crystal, symmetry, case, functional, remark, result
Zr2RhZn2In6, P4/mmm, -, DFT-r2SCAN, -, "ħω_p (intraband, unscreened) 4.47 eV; lowest bare plasma energy over all polarisations 3.75 eV; lowest-energy plasmon 13.02 eV; solar absorptivity of the opaque material 44 %; VLT (10 nm film) 19 %; width of the photon-energy range with hyperbolic dispersion 0.00 eV"
Bi2S2ICl, Pmm2, -, r²SCAN+rVV10, -, conduction-band effective mass 0.25 m_e
clinobarylite (BaBe2Si2O7), -, electrons as charge carriers, r²SCAN + spin-orbit coupling, -, maximum power factor divided by relaxation time at 300 K 2.8 ×10¹⁰ W/(m K² s); maximum power factor divided by relaxation time at 600 K 7.7 ×10¹⁰ W/(m K² s); maximum power factor divided by relaxation time at 900 K 14 ×10¹⁰ W/(m K² s)
CsCaLaI6, P312, -, DFT-PBEsol, doubtful: two programs disagree under PBEsol, hole effective mass (harmonic mean over directions) 1.367 m_e
BiRuO4, P21, -, r²SCAN+rVV10, -, formation enthalpy -1.2 eV/atom
AsTeCl, P3m1, -, r²SCAN+rVV10 shifted to the HSE06 gap, -, n∞ 3.41; ε∞ 11.6; index of refraction n for 589 nm light 4.39; long-wavelength refractive-index anisotropy 0.436; birefringence at 589 nm 0.912; threshold energy for direct absorption of 1 per micrometer 1.87 eV
In2GaAsSb2, P-4m2, -, r²SCAN+SOC, -, average volume per atom 31 Å^3/atom
Ni6Au3ZnCu2, C2/m, -, mBEEF, -, net magnetic moment μ 0.3 μB per atom
ZnH2C4O4, C2/c, hole carriers, r²SCAN + spin-orbit coupling, "The holes are so heavy that they may hop rather than move in bands, which the calculation assumes", maximum power factor divided by relaxation time at 300 K 9.1 ×10¹⁰ W/(m K² s); maximum power factor divided by relaxation time at 600 K 11 ×10¹⁰ W/(m K² s); maximum power factor divided by relaxation time at 900 K 11 ×10¹⁰ W/(m K² s)
Cr8Al3B, P422, -, DFT-r2SCAN, -, formation enthalpy 0.4 eV/atom
beta-Ga2O3, C2/m, S on O's site next to S on O's site, PBE0, -, E_bind (energy cost of separating the pair) for (S_O-S_O)⁺² formed from S_O⁰ + S_O⁺² 1.08 eV; E_bind (energy cost of separating the pair) for (S_O-S_O)⁰ formed from S_O⁰ + S_O⁰ -0.04 eV
silica, Cc, -0.75% (001) biaxial strain, DFT-PBEsol, doubtful, hole effective mass (harmonic mean over directions) 2.543 m_e